DFT results

HfTiZnN in Cmcm by r²SCAN => conventional cell volume 218.1 Å³, number of atoms in the cell 16
SrCaAu2 in Fm-3m by optPBE-vdW => conventional cell volume 422.0 Å³, number of formula units Z 4, volume per atom 26.38 Å³
B2AsP in Cm by GGA-PBEsol => conventional cell volume 200.1 Å³, number of formula units Z 4
Mn3IrRhSe8 in Cm by r²SCAN (remark: not the ground state) => conventional cell volume (Z = 2) 570.3 Å³
NbO in Pm-3m by PET-MAD-S 1.6 (machine-learned potential) => conventional cell volume 75.63 Å³, number of formula units Z 3, volume per atom 12.61 Å³
BiInTe in R-3m by r2SCAN+rVV10 => conventional cell volume (hexagonal axes) 661.7 Å³, number of atoms in the cell 18
InGa3Sb3As in P3m1 by LDA => conventional cell volume (8 atoms) 225.4 Å³
CeIrSn3 in I4mm by SevenNet-0 (machine-learned potential) (remark: doubtful: it relaxed to a cell whose proportions differ from the given one's by over 8%) => conventional cell volume 253.1 Å³, number of formula units Z 2
Ba(N3)2 in P21/m by HSEsol => conventional cell volume 220.4 Å³, number of formula units Z 2
D019 Ti3Sn in P6_3/mmc by GGA-PBEsol => conventional cell volume (Z = 2) 138.8 Å³, volume per atom 17.35 Å³
Y2SbO2 in I4/mmm by HSE => conventional cell volume 195.4 Å³, number of formula units Z 2
PbSnOBr2 in Immm by SevenNet-0 (machine-learned potential) => conventional cell volume (Z = 4) 550.0 Å³
A15 Ti3Hg in Pm-3n by rMS-RPBEl => conventional cell volume (8 atoms) 139.4 Å³
Ti2VMoN2 in Imm2 by r2SCAN+rVV10 => conventional cell volume 141.5 Å³, number of formula units Z 2
HgCd3O4 in Pmmm by optB88-vdW => conventional cell volume 110.8 Å³, number of atoms in the cell 8
YOI in P4/nmm by MACE-MPA-0+D3(BJ) (machine-learned potential) => conventional cell volume (6 atoms) 143.3 Å³
Cs2CuBrCl3 in I4mm by r2SCAN+rVV10 => conventional cell volume (Z = 2) 427.0 Å³
TaCo5 in C2/m by HSE (remark: doubtful) => conventional cell volume 153.7 Å³, number of atoms in the cell 12
Ga4PNAs2 in Pm by GGA-PBEsol => conventional cell volume (8 atoms) 150.1 Å³
Sc5AlN6 in C2/m by GGA-PBE => conventional cell volume (Z = 2) 265.8 Å³
Ga5As2Sb3 in Imm2 by LDA => conventional cell volume 509.6 Å³, number of atoms in the cell 20, volume per atom 25.48 Å³
Sr2Co2O5 in Ima2 by LAK => conventional cell volume (Z = 4) 496.1 Å³
Mg3GeSe4 in I4/mmm by r2SCAN+rVV10 => conventional cell volume 332.3 Å³, number of formula units Z 2
YReB4 in Pbam by r2SCAN+rVV10 => conventional cell volume (Z = 4) 247.2 Å³, volume per atom 10.30 Å³
Y3ScO in Pm-3m by LAK => conventional cell volume (Z = 1) 121.8 Å³
MoSi5C6 in P3m1 by r²SCAN => conventional cell volume (Z = 1) 129.1 Å³
Ce3TiO7 in Cmcm by r2SCAN+U => conventional cell volume 613.8 Å³, number of formula units Z 4, volume per atom 13.95 Å³
LaPtGe in P6_3/mmc by GGA-PBE => conventional cell volume (Z = 2) 139.4 Å³, volume per atom 23.23 Å³
BaMgGe in P4/nmm by r²SCAN => conventional cell volume (Z = 2) 172.6 Å³
Ru3Ni5Ge2Si2 in P3m1 by PET-OMat-S (machine-learned potential) => conventional cell volume 147.1 Å³, number of atoms in the cell 12
Ti33N40 in P-1 by r²SCAN => conventional cell volume 735.1 Å³, number of atoms in the cell 73, volume per atom 10.07 Å³
TiS2 in R-3m by r2SCAN+rVV10 => conventional cell volume (hexagonal axes, 9 atoms) 179.3 Å³